TlPSSe2 in Immm / r2SCAN (remark: without LO-TO splitting) / highest Γ-point phonon frequency: 514 1/cm
BaS3 (100) [P-42_1m] on ZnF2 (110) [P4_2/mnm] / r2SCAN+rVV10 / W_sep: 1.09 J/m2 / minimum interfacial distance: 2.36 angstrom / interfacial dipole: -0.93 eV